Computed values

HfV2N (P4/nmm); MS1; volume of the unit cell (8 atoms): 101.5 Å³; volume per atom: 12.69 Å³